formula, method, work of separation per unit area [J m⁻²], shortest distance across the interface [angstrom], contact potential [eV]
"Hf(10-11) on a Pt6Si5(001) substrate, lattice match 2", r2SCAN+rVV10, 4.77, 2.64, -1.11